Calculated properties

At the DFT (r2SCAN) level, BiP₅ [P2₁/m, #11] shows an elastic constant C44 of 34.6 GPa, an elastic constant C55 of 27.3 GPa, an elastic constant C66 of 34.2 GPa, an elastic constant C15 of -7.9 GPa, an elastic constant C25 of -5.3 GPa and an elastic constant C35 of 5.1 GPa.

At the DFT (r2SCAN) level, Sr₂Ga₂O₅ [Pbca, #61] shows an elastic constant C44 of 56.0 GPa, an elastic constant C55 of 67.3 GPa and an elastic constant C66 of 42.3 GPa.

According to r²SCAN+U, MgFe₄(PO₄)₄ [P-1, #2] has an elastic constant C24 of 13.5 GPa, an elastic constant C25 of -4.4 GPa, an elastic constant C26 of -8.8 GPa, an elastic constant C34 of 8.9 GPa, an elastic constant C35 of -17.7 GPa and an elastic constant C36 of -1.2 GPa.

At the DFT (r2SCAN) level, CuSeO₄ [C2/c, #15] shows an elastic constant C44 of 13.0 GPa, an elastic constant C55 of 41.7 GPa, an elastic constant C66 of 28.0 GPa, an elastic constant C15 of -10.3 GPa, an elastic constant C25 of 11.1 GPa and an elastic constant C35 of -16.6 GPa.

At the r²SCAN+rVV10 level, CaCuScTe₃ [Cmcm, #63] shows an elastic constant C11 of 105 GPa, an elastic constant C12 of 33.3 GPa, an elastic constant C13 of 21.8 GPa, an elastic constant C22 of 78.8 GPa, an elastic constant C23 of 29.2 GPa and an elastic constant C33 of 84.7 GPa.

According to DFT (r2SCAN), VB₃ [Amm2, #38] has an elastic constant C11 of 553 GPa, an elastic constant C12 of 110 GPa, an elastic constant C13 of 100 GPa, an elastic constant C22 of 694 GPa, an elastic constant C23 of 109 GPa and an elastic constant C33 of 706 GPa.

According to r²SCAN+U+rVV10, orthorhombic CrI₂ has an elastic constant C11 of 72.4 GPa, an elastic constant C12 of 10.6 GPa, an elastic constant C13 of 8.0 GPa, an elastic constant C22 of 28.4 GPa, an elastic constant C23 of 7.1 GPa and an elastic constant C33 of 23.1 GPa.

At the r²SCAN+rVV10 level, C₁₀H₁₀N₈ [P2₁/c, #14] shows an elastic constant C44 of 16.6 GPa, an elastic constant C55 of 11.3 GPa, an elastic constant C66 of 9.8 GPa, an elastic constant C15 of 2.3 GPa, an elastic constant C25 of 4.5 GPa and an elastic constant C35 of 9.7 GPa.